compound & symmetry & functional & result \\
\hline
orthorhombic KUNbO6 & Pnma, orthorhombic & r2SCAN & unit cell volume 1050 Å³; number of atoms in the cell 72 \\
monoclinic PtSn3O5 & Pm, monoclinic & r2SCAN+rVV10 & unit cell volume (72 atoms) 931.0 Å³; volume per atom 12.93 Å³ \\